First-principles data

We ran DFT-PBEsol on HfCu2In in Fm-3m and found that its conventional cell volume (16 atoms) is 250.5 Å³ and its volume per atom is 15.66 Å³.

We ran SevenNet-l3i5 (machine-learned potential) on Rb2NaCuF6 in Fm-3m and found that its conventional cell volume is 618.6 Å³, its number of atoms in the cell is 40 and its volume per atom is 15.47 Å³.

When MgCd2Te3 in Cm is calculated with DFT-PBEsol (remark: doubtful: it relaxed to a cell whose proportions differ from the given one's by over 8%), the conventional cell volume is 407.1 Å³, the number of atoms in the cell is 12 and the volume per atom is 33.93 Å³.

We ran r2SCAN+rVV10 on (C6H12N10)Cl2 in P-1 and found that its conventional cell volume is 299.7 Å³ and its number of atoms in the cell is 30.

We ran DFT-r2SCAN on Y2Sc4Rh3B6 in P6/mmm and found that its conventional cell volume (15 atoms) is 205.1 Å³.

When Ga2AlPTe3 in Cm is calculated with DFT-HSE06, the conventional cell volume (14 atoms) is 389.7 Å³.

When LiAlC2O6 in R-3 is calculated with DFT-r2SCAN, the conventional cell volume (hexagonal axes, 30 atoms) is 258.6 Å³ and the volume per atom is 8.621 Å³.

When AlBNAs in P3m1 is calculated with r2SCAN+rVV10, the conventional cell volume (8 atoms) is 117.0 Å³.

We ran PBE+D3(BJ) on VSn2S2Se4 in C2/m and found that its conventional cell volume (Z = 2) is 403.7 Å³.

We ran vdW-DF2 on TaCu in R-3m and found that its conventional cell volume (hexagonal axes) is 99.25 Å³ and its number of atoms in the cell is 6.

When LiAu2 in Fd-3m is calculated with DFT-HSE06, the conventional cell volume is 465.0 Å³, the number of atoms in the cell is 24 and the volume per atom is 19.37 Å³.

We ran DFT-r2SCAN on ThNpS3 in Pnma and found that its conventional cell volume is 469.4 Å³, its number of atoms in the cell is 20 and its volume per atom is 23.47 Å³.

We ran MACE-MPA-0 (machine-learned potential) on UPAs in P4/nmm and found that its conventional cell volume (Z = 2) is 117.7 Å³.

When Hf3ZnGa3 in C2/m is calculated with PET-OMat-S (machine-learned potential), the conventional cell volume is 505.6 Å³ and the number of formula units Z is 4.

We ran r2SCAN+rVV10 on C13H16N2O2S in P-1 and found that its conventional cell volume (Z = 2) is 617.4 Å³.

We ran rev-vdW-DF2 on LaCuTe in P-6m2 and found that its conventional cell volume is 75.09 Å³ and its number of atoms in the cell is 3.